Mg4CuIn (C2/c); DFT-r2SCAN; EFG tensor eigenvalue Vzz for Cu: -3.00 ×10²¹ V/m²; EFG asymmetry parameter η at the Cu site: 0.87; Cu quadrupolar coupling constant CQ (absolute value): 16.0 MHz; Cu NQR frequency ν_NQR (highest line): 8.93 MHz; EFG tensor eigenvalue Vzz for In: 3.86 ×10²¹ V/m²; EFG asymmetry parameter η at the In site: 0.40
Ta4CuGe (I422); DFT-r2SCAN; EFG tensor eigenvalue Vzz for Ta: -13.8 ×10²¹ V/m²; EFG asymmetry parameter η at the Ta site: 0.39; Ta quadrupolar coupling constant CQ (absolute value): 1061 MHz; Ta NQR frequency ν_NQR (highest line): 224 MHz; EFG tensor eigenvalue Vzz for Cu: 3.54 ×10²¹ V/m²; EFG asymmetry parameter η at the Cu site: 0.00
SrCo3(CO3)4 (R3); r2SCAN+U; EFG tensor eigenvalue Vzz for Sr: -5.05 ×10²¹ V/m²; EFG asymmetry parameter η at the Sr site: 0.00; Sr quadrupolar coupling constant CQ (absolute value): 37.2 MHz; Sr NQR frequency ν_NQR (highest line): 6.21 MHz; EFG tensor eigenvalue Vzz for Co: 9.52 ×10²¹ V/m²; EFG asymmetry parameter η at the Co site: 0.34
Y2ScPdGa3Ge2 (Amm2); DFT-r2SCAN; EFG tensor eigenvalue Vzz for Pd: 2.43 ×10²¹ V/m²; EFG asymmetry parameter η at the Pd site: 0.18; Pd quadrupolar coupling constant CQ (absolute value): 38.8 MHz; Pd NQR frequency ν_NQR (highest line): 11.6 MHz; EFG tensor eigenvalue Vzz for Ge: -11.4 ×10²¹ V/m²; EFG asymmetry parameter η at the Ge site: 0.03
Sr2Pt2Au (Immm); DFT-r2SCAN; EFG tensor eigenvalue Vzz for Sr: -5.36 ×10²¹ V/m²; EFG asymmetry parameter η at the Sr site: 0.81; Sr quadrupolar coupling constant CQ (absolute value): 39.5 MHz; Sr NQR frequency ν_NQR (highest line): 6.22 MHz
Ba2ThCd2Sb4 (C2/m); r2SCAN+rVV10; EFG tensor eigenvalue Vzz for Ba: 0.44 ×10²¹ V/m²; EFG asymmetry parameter η at the Ba site: 0.75; Ba quadrupolar coupling constant CQ (absolute value): 2.53 MHz; Ba NQR frequency ν_NQR (highest line): 1.38 MHz; EFG tensor eigenvalue Vzz for Th: 13.5 ×10²¹ V/m²; EFG asymmetry parameter η at the Th site: 0.21
LaYAu2Si2 (P-3m1); DFT-r2SCAN; EFG tensor eigenvalue Vzz for Si: -1.18 ×10²¹ V/m²; EFG asymmetry parameter η at the Si site: 0.00
YFe2B2C (I4/mmm); DFT-r2SCAN; EFG tensor eigenvalue Vzz for Y: 5.02 ×10²¹ V/m²; EFG asymmetry parameter η at the Y site: 0.00; EFG tensor eigenvalue Vzz for Fe: 1.51 ×10²¹ V/m²; EFG asymmetry parameter η at the Fe site: 0.00; EFG tensor eigenvalue Vzz for B: -1.52 ×10²¹ V/m²; EFG asymmetry parameter η at the B site: 0.00